{"formula": "F4La2Te", "sg": "R-3m, #166", "xc": "r²SCAN+U", "unit cell volume (hexagonal axes) [Å³]": 380.1, "number of atoms in the cell": 21, "volume per atom [Å³]": 18.10}
{"formula": "Ca2Nb2O7", "sg": "C2/m, #12", "xc": "DFT (r2SCAN)", "volume of the unit cell (22 atoms) [Å³]": 353.4}
{"formula": "elpasolite Rb2NaAlF6", "sg": "Fm-3m", "xc": "MACE-MPA-0 (machine-learned potential)", "volume of the unit cell (40 atoms) [Å³]": 599.9}
{"formula": "O2V(R)", "xc": "DFT-PBEsol", "unit cell volume (Z = 2) [Å³]": 57.84, "volume per atom [Å³]": 9.640}